Simulation summary

compound; space group; functional; color coordinate L*; CIELAB a*; b*; CIELAB chroma
Sr2PdSn; Amm2, no. 38; r2SCAN meta-GGA; 74; 4; -2; 5
CaMgIn; P63/mmc; r2SCAN meta-GGA; 82; 1; 13; 13
SbTeSe; C2/m, no. 12; r2SCAN+rVV10; 78; -2; -4; 5
BaBi(CO3)2; C2/c, no. 15; r2SCAN meta-GGA; 65; -8; 45; 46
SrZrAs2; R3m; r2SCAN+rVV10; 62; 9; 1; 9
Zr5O2N; C2/c, no. 15; r2SCAN meta-GGA; 75; -1; 5; 5
HfZr9Sn2; P4/mmm, no. 123; r2SCAN meta-GGA; 79; 0.00; 3; 3
Ca2Pt4AlSn3; P-4m2, no. 115; r2SCAN meta-GGA; 80; 4; 9; 10
CaAu2Bi2; P2_1/m, no. 11; r2SCAN+rVV10; 80; 1; 0.00; 1
W2AlSi; P4mm, no. 99; r2SCAN meta-GGA; 76; 1; -1; 2
Hf2CN; R-3m, no. 166; r2SCAN meta-GGA; 64; 20; 26; 33
RuIrZn; I4mm; r2SCAN meta-GGA; 83; 1; 0.00; 1
YScAu; P-62m, no. 189; r2SCAN meta-GGA; 74; 7; 1; 7
La2CuZnAs2O2; P-4m2; r2SCAN meta-GGA; 57; -1; -8; 8
BaNiHfS3; Cmcm, no. 63; r2SCAN meta-GGA; 68; -3; 5; 6
AuSi; Cmcm, no. 63; r2SCAN meta-GGA; 74; -2; -3; 4